Computed values

AlSc2CSn (P4/mmm, tetragonal) / PET-OMAD-S (machine-learned potential) / cell volume (5 atoms) 83.16 Å³ / volume per atom 16.63 Å³
aluminum chloride (AlCl3) (R-3c, rhombohedral) / MACE-MPA-0 (machine-learned potential) / unit cell volume (hexagonal axes) 515.0 Å³ / number of formula units Z 6
beryllium boride (Be4B) (P4/nmm, tetragonal) / r2SCAN+D3(BJ) / unit-cell volume 76.80 Å³ / number of formula units Z 2
hexagonal ZnSe / PBEsol / unit cell volume (4 atoms) 89.30 Å³
γ′-Cu3Al / PET-OMAD-S (machine-learned potential) / unit cell volume (8 atoms) 95.60 Å³
intermetallic CoNiCu2 (Pmmm, orthorhombic) / MACE-MPA-0 (machine-learned potential) / unit cell volume (4 atoms) 45.92 Å³
tantalum vanadium selenide (TaVSe5) (Pmn21, orthorhombic) / r2SCAN+D3(BJ) / conventional cell volume (14 atoms) 423.2 Å³
ScRhFeCd (I-4m2) / PET-OMat-S (machine-learned potential) / volume of the conventional unit cell (8 atoms) 133.2 Å³ / volume per atom 16.65 Å³
C16H8O8Th (C2/c, monoclinic) / r2SCAN+rVV10 / unit-cell volume 1732 Å³ / number of formula units Z 4
lanthanum copper silver germanide (LaCuAgGe2) (I-4m2, tetragonal) / PBEsol / volume of the unit cell (10 atoms) 189.7 Å³
In5Sb3Se3 (Pmm2) / PBEsol / unit cell volume 368.4 Å³ / number of formula units Z 1
bismuth molybdenum oxide (Bi2MoO6) (Cmce, orthorhombic) / r2SCAN / cell volume (36 atoms) 481.7 Å³
SrLa2Te2F4 (I4/mmm, tetragonal) / PBEsol+D3 / unit cell volume (Z = 2) 367.1 Å³ / volume per atom 20.39 Å³
zirconium zinc carbide (Zr2ZnC) (P63/mmc, hexagonal) / PBEsol / conventional cell volume 132.6 Å³ / number of formula units Z 2
strontium bismuth gallium oxide (Sr2BiGaO5) (Cmc21, orthorhombic) / r2SCAN / cell volume V (36 atoms) 549.0 Å³
palladium platinum nickel germanide (Pd2PtNiGe2) (P-6m2, hexagonal) / PBEsol / volume of the conventional unit cell 84.82 Å³ / number of atoms in the cell 6 / volume per atom 14.14 Å³
cadmium mercury telluride (Cd3Hg2Te5) (R3m, rhombohedral) / PET-MAD-S 1.6 (machine-learned potential) / volume of the unit cell (hexagonal axes) 1060 Å³ / number of formula units Z 3
C6H8Cl2N2Ni (P2/c, monoclinic) / r2SCAN+rVV10 / volume of the conventional unit cell (Z = 2) 406.9 Å³ / volume per atom 10.71 Å³
intermetallic Zr2Co2Pb (P4/mbm, tetragonal) / r2SCAN / cell volume 179.3 Å³ / number of atoms in the cell 10
platinum vanadium sulfide (Pt2VS6) (C2/m, monoclinic) / rVV10 / volume of the conventional unit cell 358.9 Å³ / number of atoms in the cell 18 / volume per atom 19.94 Å³
Ti6InAlC2 (P4/mmm) / PBE / conventional cell volume 149.5 Å³ / number of formula units Z 1 / volume per atom 14.95 Å³
TiNiAl4 (Amm2) / PBEsol / volume of the conventional unit cell 172.3 Å³ / number of formula units Z 2
cesium lead tin iodide (Cs2PbSnI6) (P4/mmm, tetragonal) / PET-OMat-S (machine-learned potential) / unit cell volume (Z = 1) 511.1 Å³ / volume per atom 51.11 Å³
Ba2TiTaO6 (P4/mmm) / PBE / cell volume 136.5 Å³ / number of formula units Z 1
potassium scandium indium telluride (K2ScInTe4) (P2/m, monoclinic) / r2SCAN / unit cell volume 268.3 Å³ / number of formula units Z 1
yttrium copper oxide (Y4Cu4O9) (Pmm2, orthorhombic) / r2SCAN+U / unit cell volume (Z = 2) 494.7 Å³ / volume per atom 14.55 Å³
spinel Zn2SnO4 / AM05 / cell volume 652.3 Å³ / number of atoms in the cell 56
MgB2SiN4 (I-42m, tetragonal) / LDA / volume of the unit cell 126.7 Å³ / number of atoms in the cell 16
cobalt molybdenum silicide (Co2MoSi) (P4/mmm, tetragonal) / r2SCAN / unit cell volume 46.04 Å³ / number of formula units Z 1
HoPdHS (P4/nmm, tetragonal) / r2SCAN / unit-cell volume 115.4 Å³ / number of formula units Z 2
In4GaAs5 (Imm2) / SevenNet-l3i5 (machine-learned potential) / volume of the unit cell 568.7 Å³ / number of atoms in the cell 20
Al2Se2Te (R3m, rhombohedral) / optB88-vdW / volume of the conventional unit cell (hexagonal axes) 364.9 Å³ / number of atoms in the cell 15 / volume per atom 24.32 Å³